Calculated properties

Crystal, Symmetry, Functional, Result
Al2Mn, Immm, r2SCAN, total magnetic moment per formula unit 0.00 μB
KO6Os2, Fd-3m, r2SCAN, total spin moment 0.00 μB per formula unit
F6Li2Mn, P4_2/mnm, RPBE, total spin moment 3.00 μB/formula unit
cubic Laves phase Pt2Pu, -, SOGGA, net magnetic moment per formula unit 5.07 μB